First-principles data

At the HSE06 + spin-orbit coupling level, ZnAlSbTe (R3m) shows a number density of carriers of each sign without doping at 900 K of 4.7e+14 cm^-3.
According to DFT-HSE06, a (001)-oriented orthorhombic AgCrHfS4 surface (Imma) (outermost layer 2 S, subsurface 2 Hf, from the bulk band edges) has a surface IP of 6.18 eV.
According to DFT-r2SCAN, ScMg12 (I4/mmm) has a L* of 92, a colour parameter a* of 0.00, a colour coordinate b* of -1 and a CIELAB chroma of 1.
At the r²SCAN+rVV10 level, monoclinic Tl2Hg2UI6 (C2/m) shows a net magnetic moment μ of 0.00 μB/atom.